Calculated properties

DFT-r2SCAN gives SrPd4SbAs2 (P4/mmm) an energy above the ground-state hull of 30 meV/atom, a cohesive energy per atom of 3.98 eV per atom, a total density of states (TDOS) at EF of 0.41 per eV per atom, a γ_band of 7.84 mJ/(mol K²), a mass per unit volume of 8.26 g cm⁻³ and a formation energy with SOC of -0.660 eV per atom. DFT-PBEsol predicts that Ga2SSe2 (Imm2) has a lowest optical-branch frequency at the BZ center (negative for an imaginary mode) of 79.25 cm-1, a mean clamped-ion dielectric constant of 7.501, an average linear thermal expansion coefficient at 300 K of 9.758 ppm/°C, an average Grüneisen parameter at 300 K of 0.560, a Cp at 300 K of 116.35 J/(mol K) and an entropy (298.15 K) of 172.25 J/(mol K). PBEsol+DMFT gives NaFeP (P4/nmm) (at 1.5 gigapascals) a Sommerfeld coefficient γ of 3.723 mJ/(mol K²). r²SCAN+rVV10 gives amorphous Si81Sr19 oxynitride with 38% N (remark: a learned potential made the glass) a vibrational entropy at 300 K of 1.74 k_B per atom and a ZPE of 98.9 meV/atom. DFT-r2SCAN gives Rb2LiCaF6 (P4/mmm) an energy above the ground-state hull of 74 meV/atom, a cohesive energy per atom of 4.07 eV per atom, a total density of states (TDOS) at EF of 0.54 per eV per atom, a γ_band of 12.7 mJ/(mol K²) and a mass per unit volume of 3.49 g cm⁻³. DFT-r2SCAN predicts that Y5Ni (C2/m) has an energy above the ground-state hull of 90 meV/atom, a cohesive energy per atom of 4.26 eV per atom, a total density of states (TDOS) at EF of 0.83 per eV per atom, a γ_band of 11.64 mJ/(mol K²) and a mass per unit volume of 4.83 g cm⁻³. r²SCAN, harmonic, at constant volume predicts that Y2NS (R-3m) has a harmonic heat capacity CV at 298 K (r2SCAN) of 88.0 J/(mol K). DFT-r2SCAN gives CaNi2Zn9 (P6/mmm) an energy above the ground-state hull of 129 meV/atom, a cohesive energy per atom of 2.19 eV per atom, a total density of states (TDOS) at EF of 0.40 per eV per atom, a γ_band of 11.3 mJ/(mol K²) and a mass per unit volume of 6.86 g cm⁻³. PBEsol+DMFT predicts that CoPtCu10 (C2/m) (at 6 gigapascals) has a Sommerfeld coefficient γ of 46.33 mJ/(mol K²). DFT-r2SCAN gives Li3Sc(BO3)2 (P21/c) a CV at 50 K of 14 J/(mol K), a CV at 100 K of 61 J/(mol K), a CV at 200 K of 143 J/(mol K), a CV at 298 K of 191 J/(mol K), a CV at 600 K of 257 J/(mol K) and a CV at 1000 K of 281 J/(mol K). r²SCAN, harmonic, at constant volume gives Cu6InO8 (Fm-3m) a harmonic heat capacity CV at 298 K (r2SCAN) of 291 J/(mol K). PET-OMAD-S (machine-learned potential) gives NiAs-type IrSn an entropy (298.15 K) of 78.94 J/(mol K). DFT-r2SCAN predicts that Y6SbS5 (C2/m) has an energy above the ground-state hull of 37 meV/atom, a cohesive energy per atom of 5.59 eV per atom, a total density of states (TDOS) at EF of 0.40 per eV per atom, a γ_band of 11.4 mJ/(mol K²), a mass per unit volume of 5.00 g cm⁻³ and a formation energy with SOC of -2.083 eV per atom. r²SCAN+rVV10 predicts that Ba3La3YTe8 (R-3m) has an energy above the ground-state hull of 41 meV/atom, a cohesive energy per atom of 4.82 eV per atom, a total density of states (TDOS) at EF of 0.36 per eV per atom, a γ_band of 12.6 mJ/(mol K²), a mass per unit volume of 5.45 g cm⁻³ and a formation energy with SOC of -1.896 eV per atom. DFT-r2SCAN predicts that Ni13In9 with iron occupying 5 out of 13 nickel sites and lead occupying 2 out of 9 indium sites (remark: it fails the test of stability) has a volume change relative to the constituent elements of -12.45 %, a formation enthalpy of 0.0506 eV/atom and a decomposition energy (compound minus competing phases) of 0.2017 eV/atom. r²SCAN+U predicts that Sr4CrTa3O12 (Im-3m) has an energy above the ground-state hull of 79 meV/atom, a total density of states (TDOS) at EF of 0.18 per eV per atom, a γ_band of 8.2 mJ/(mol K²), a mass per unit volume of 7.41 g cm⁻³ and a formation energy with SOC of -3.192 eV per atom. DFT-r2SCAN predicts that Fe15GaGe4 (P4/mmm) has an energy above the ground-state hull of 0.0 meV/atom, a cohesive energy per atom of 4.50 eV per atom, a total density of states (TDOS) at EF of 0.38 per eV per atom, a γ_band of 17.8 mJ/(mol K²) and a mass per unit volume of 8.13 g cm⁻³. r²SCAN+U predicts that Ag2FeF6 (C2/m) has an energy above the ground-state hull of 39 meV/atom, a total density of states (TDOS) at EF of 0.44 per eV per atom, a γ_band of 9.36 mJ/(mol K²) and a mass per unit volume of 5.22 g cm⁻³. DFT-r2SCAN predicts that Fe4Ni5Pt4 (I4/m) has an energy above the ground-state hull of 60 meV/atom, a cohesive energy per atom of 5.18 eV per atom, a total density of states (TDOS) at EF of 0.48 per eV per atom, a γ_band of 14.7 mJ/(mol K²), a mass per unit volume of 13.06 g cm⁻³ and a formation energy with SOC of -0.197 eV per atom. DFT-r2SCAN predicts that MoNi2Si3 (Pmc21) has an energy above the ground-state hull of 49 meV/atom, a cohesive energy per atom of 5.27 eV per atom, a total density of states (TDOS) at EF of 0.21 per eV per atom, a γ_band of 2.94 mJ/(mol K²) and a mass per unit volume of 6.44 g cm⁻³. DFT-r2SCAN gives Ti4MnRu3 (P4/mmm) an energy above the ground-state hull of 5 meV/atom, a cohesive energy per atom of 5.77 eV per atom, a total density of states (TDOS) at EF of 0.33 per eV per atom, a γ_band of 6.16 mJ/(mol K²) and a mass per unit volume of 7.94 g cm⁻³. DFT-r2SCAN predicts that lead palladium oxide (PbPdO2) (Imma) has an energy above the ground-state hull of 0.0 meV/atom, a cohesive energy per atom of 4.08 eV per atom, a total density of states (TDOS) at EF of 0.014 per eV per atom, a γ_band of 0.12 mJ/(mol K²), a mass per unit volume of 9.43 g cm⁻³ and a formation energy with SOC of -0.874 eV per atom. DFT-r2SCAN predicts that BaAg7F12 (Im-3) has an energy above the ground-state hull of 22 meV/atom, a cohesive energy per atom of 3.31 eV per atom, a total density of states (TDOS) at EF of 0.46 per eV per atom, a γ_band of 21.6 mJ/(mol K²) and a mass per unit volume of 6.04 g cm⁻³. DFT-r2SCAN gives Co3Ru (P-6m2) a vib. entropy (50 K) of 6.0 J/(mol K), a vib. entropy (100 K) of 31.6 J/(mol K), a vib. entropy (200 K) of 82.0 J/(mol K), a vib. entropy (298 K) of 117.6 J/(mol K), a vib. entropy (600 K) of 184.8 J/(mol K) and a vib. entropy (1000 K) of 235.2 J/(mol K).